DFT results

Na2S5 in Pnma
functional: r2SCAN meta-GGA
optical permittivity ε_opt: 3.99
ionic dielectric constant ε_ion: 2.32
optical index n: 2.00
double refraction: 0.225
sub-gap reflectivity R: 0.111
electronic polarizability: 19.4 Å³ per formula unit

AgZnCo2F8 in Cmmm
functional: r2SCAN+U and HSE06
optical permittivity ε_opt: 3.09
ionic dielectric constant ε_ion: 3.92
optical index n: 1.76
double refraction: 0.157
sub-gap reflectivity R: 0.076
electronic polarizability: 14.5 Å³ per formula unit